Computed values

compound & space group & system & functional & remark & result & measured \\
\hline
rhombohedral Ba6PdPt2Ag & R3, rhombohedral & - & r²SCAN & - & resistivity–mean free path product along the worst axis 41.9 ×10⁻¹⁶ Ω m² & - \\
tetragonal Cs2YbCl4 & I4/mmm, tetragonal & - & r²SCAN+rVV10 & - & calculated minimum direct band gap with spin-orbit coupling 0.19 eV & - \\
CdO & Pm-3m & - & r²SCAN & - & ΔHf -0.83 eV atom⁻¹ & CdO (Fm-3m): formation enthalpy = -1.319 eV/atom (298 K) \\
monoclinic FrCu2Cl6 & C2/m, monoclinic & - & r²SCAN+rVV10 & - & ΔE to next VB (same spin) 0.20 eV & - \\
orthorhombic Zr3AuN & Cmcm, orthorhombic & - & r²SCAN & - & CIELAB lightness L* 79; CIELAB a* (+ red, − green) -4; b* value 8; chroma in the CIE L*a*b* colour space 9 & - \\
trigonal Rb2Pb2AsBi & P3m1, trigonal & - & vdW-DF & - & average volume per atom 42.5 Å3/atom & - \\
cubic Ba2ScRuO6 & Fm-3m, cubic & - & r²SCAN & - & bulk modulus 161 GPa & - \\
orthorhombic CaAgIn & Pnma, orthorhombic & - & r²SCAN & - & calculated energy gap 0.00 eV & - \\
rhombohedral Sc4Ni2ZnGa & R-3m, rhombohedral & - & r²SCAN & - & imaginary part of the interband dielectric function at 0.5 eV 49; imaginary part of the interband dielectric function at 0.75 eV 15; imaginary part of the interband dielectric function at 1 eV 7.1; imaginary part of the interband dielectric function at 1.25 eV 5.5; imaginary part of the interband dielectric function at 1.5 eV 5.6; imaginary part of the interband dielectric function at 2 eV 8.6 & - \\
a-SnInGaOx (Sn:In:Ga = 47:40:13) & - & - & r²SCAN+rVV10 & a learned potential made the glass & minimum thermal conductivity at room temperature (Cahill-Pohl model) 0.94 W/(m·K); high-temperature minimum thermal conductivity (Cahill model) 1.1 W/(m·K); longitudinal sound velocity 5.18 km s⁻¹; shear wave velocity 2.59 km s⁻¹ & - \\
monoclinic Cu2CdSiSeS3 & Cm, monoclinic & - & r²SCAN & - & energy above hull (E_hull) 14 meV atom⁻¹; cohesive energy (E_coh) 3.71 eV atom⁻¹; ρ 4.63 g/cm^3 & - \\
monoclinic MnP2O6(001) slab & C2/c, monoclinic & terminated by 2 O over O and P, from the bulk band edges & r²SCAN+U & - & surface electron affinity 2.80 eV & - \\